First-principles data

We ran HSE06 on a (10-11) slab of Ta6 Zn7 (R-3m) (thickness t = 8.5 Å) and found that its density of states within about 0.2 eV of the Fermi level is 0.691 states/eV per atom.
We ran TASK on Fe1 In1 Rh2 (P4/mmm) (under 12 GPa) and found that its density of states within about 0.2 eV of the Fermi level is 0.554 states/eV per atom, its mean Fermi velocity is 3.362 10⁵ m/s, its spin polarisation near the Fermi level is -47.09 % and its largest spin moment on one atom is 3.547 μB.